At the PBEsol+DMFT level, Al3CoPt2 (P4/mmm) shows a Sommerfeld coefficient γ of 9.756 mJ/(mol K²). According to PBEsol+DMFT, CrFe3Nb2 (P6_3/mmc) (-1.2% uniaxial strain along [0001]) has a Sommerfeld coefficient γ of 37.332 mJ/(mol K²). According to PBEsol+DMFT, Mg3Ti2 (R-3m) has a Sommerfeld coefficient γ of 9.235 mJ/(mol K²). According to PBEsol+DMFT, N3Ti4 (I4/mmm) has a Sommerfeld coefficient γ of 10.878 mJ/(mol K²). According to PBEsol+DMFT, Ti2RhPdGa2 (P-6m2) has a Sommerfeld coefficient γ of 8.178 mJ/(mol K²). According to PBEsol+DMFT, Se6TiVZr (Cm) (remark: doubtful: differences from other cells or methods may come from unequal k-meshes, smearings or other settings) has a Sommerfeld coefficient γ of 33.381 mJ/(mol K²). According to PBEsol+DMFT, AsCo2LaN (Cmcm) has a Sommerfeld coefficient γ of 33.775 mJ/(mol K²). According to PBEsol+DMFT, α-O4Sr2V (I4/mmm) (+1.5% biaxial strain in the (001) plane) has a Sommerfeld coefficient γ of 37.191 mJ/(mol K²).